Simulation summary

WMo3Te4Se4 (P3m1)
functional: r²SCAN+rVV10
C11: 160 GPa
C12: 35.8 GPa
C13: 11.6 GPa
C33: 47.0 GPa
C44: 16.8 GPa
C14: 0.0 GPa

Sr10As2Se7 (P-1, #2)
functional: DFT (r2SCAN)
magnetization M: 0.00 μB per atom

Ba5In4Te4S7 (Imm2, #44)
functional: DFT (r2SCAN)
cohesive energy (Ec): 4.04 eV atom⁻¹

Pr6Fe13Bi (I4/mcm, #140)
functional: DFT (r2SCAN)
remark: 4f levels left out
calculated energy gap: 0.00 eV